Computed values

We ran r2SCAN meta-GGA on MoNi (P2_1/m) and found that its volume is 12.9 Å³ per atom.

We ran r2SCAN+rVV10 on K2ReBr2Cl4 (C2/m) and found that its energy above hull is 3 meV/atom, its cohesive energy is 3.48 eV/atom, its density is 3.82 g/cm³ and its formation energy with spin-orbit coupling is -1.471 eV/atom.

When La4Bi2Sb (I-42d) is calculated with r2SCAN+rVV10, the field gradient Vzz (La) is -3.64 ×10²¹ V/m², the field gradient's asymmetry (La) is 0.40, the quadrupole coupling size (La) is 18.1 MHz, the highest NQR line (La) is 3.82 MHz, the field gradient Vzz (Bi) is 15.0 ×10²¹ V/m² and the field gradient's asymmetry (Bi) is 0.27.

We ran r2SCAN meta-GGA on Zr2Fe5B4 (Fmmm) and found that its permittivity at 633 nm (ε1) is 2.9 and its permittivity at 633 nm (ε2) is 21.